Computed values

Zr8Ti4In4C6Bi3As (P-3m1, #164) was studied in DFT-PBEsol, where its unit-cell volume equals 943.3 Å³, its number of formula units Z equals 2 and its volume per atom equals 18.14 Å³.
Within rMS-RPBEl, Sc3GaO (Pm-3m) is found to have a unit-cell volume of 84.26 Å³, a number of formula units Z of 1 and a volume per atom of 16.85 Å³.
Pt3Al5 intermetallic (Cmmm, #65) was studied in EAM (force field) (remark: doubtful: it relaxed to a cell whose proportions differ from the given one's by over 8%), where its unit cell volume equals 244.1 Å³ and its number of atoms in the cell equals 16.
Within PET-OMat-S (machine-learned potential), VBiAl2O6 (R3) is found to have a cell volume (hexagonal axes) of 318.7 Å³ and a number of formula units Z of 3.
the scandium zinc thallium carbide ScZnTlC2 (P-4m2, #115) was studied in PET-OMAD-S (machine-learned potential), where its unit cell volume (5 atoms) equals 81.08 Å³.
Within DFT-PBE, the lanthanum nickel germanide La3Ni2Ge3 (Cmcm, #63) is found to have a unit-cell volume of 706.2 Å³ and a number of atoms in the cell of 32.
Zr2CN (R-3m, #166) was studied in DFT (LDA), where its unit cell volume (hexagonal axes) equals 144.9 Å³ and its number of formula units Z equals 3.
Ru2Ni intermetallic (P-62m, #189) was studied in PET-OMat-S (machine-learned potential), where its unit cell volume equals 77.31 Å³ and its number of atoms in the cell equals 6.
the rubidium potassium sodium arsenide RbKNaAs (P6_3mc, #186) was studied in DFT (LDA), where its unit cell volume (Z = 2) equals 250.6 Å³.
Within DFT-r2SCAN, Nb3MoRu2 intermetallic (P4/mmm, #123) is found to have a unit cell volume (6 atoms) of 96.60 Å³.
Within PET-OMat-S (machine-learned potential), Pd8Sn3Pb intermetallic (Pm, #6) is found to have a cell volume (Z = 1) of 211.5 Å³.
the ruthenium palladium silicide RuPdSi (P4/nmm, #129) was studied in DFT-PBEsol, where its unit cell volume equals 86.03 Å³, its number of atoms in the cell equals 6 and its volume per atom equals 14.34 Å³.
Sc2Ru3Ni intermetallic (R-3m, #166) was studied in PET-OMat-S (machine-learned potential), where its conventional cell volume (hexagonal axes) equals 282.6 Å³, its number of formula units Z equals 3 and its volume per atom equals 15.70 Å³.
the sodium hafnium oxide Na6HfO5 (I4mm, #107) was studied in DFT-r2SCAN, where its cell volume V equals 315.1 Å³ and its number of atoms in the cell equals 24.
Within PET-OMat-S (machine-learned potential), the calcium zinc nitride Ca2ZnN2 (I4/mmm, #139) is found to have a unit-cell volume (Z = 2) of 163.6 Å³.
ordered Ta0.5Nb0.5C (R-3m, #166) was studied in PW91, where its unit-cell volume (hexagonal axes, 12 atoms) equals 136.6 Å³.
Within DFT-r2SCAN, the lithium silver silicide Li5AgSi2 (P-4m2, #115) is found to have a unit-cell volume (Z = 1) of 115.4 Å³.
Within DFT-PBEsol, the scandium niobium bismuth arsenide Sc4Nb4Bi3As (Amm2, #38) is found to have a volume of the conventional unit cell (24 atoms) of 496.9 Å³.
Zr2PdAu3 (P4mm) was studied in AM05, where its volume of the unit cell (Z = 1) equals 106.7 Å³.
Within HSE06+D3, beta-Ag2HgI4 is found to have a unit cell volume (Z = 2) of 489.0 Å³ and a volume per atom of 34.93 Å³.
the manganese iridium germanide Mn6IrGe (Fm-3m, #225) was studied in DFT-r2SCAN, where its volume of the conventional unit cell equals 453.1 Å³ and its number of atoms in the cell equals 32.
Ba6NSe2I3 (C2/m, #12) was studied in r2SCAN+rVV10, where its unit cell volume equals 869.5 Å³ and its number of formula units Z equals 2.
Within DFT-PBE, the hafnium ruthenium nitride Hf2RuN3 (I4/mmm, #139) is found to have a unit-cell volume (12 atoms) of 135.3 Å³.
Within r2SCAN+rVV10, As4Te4SeS (P2/m, #10) is found to have a unit-cell volume of 261.5 Å³ and a number of formula units Z of 1.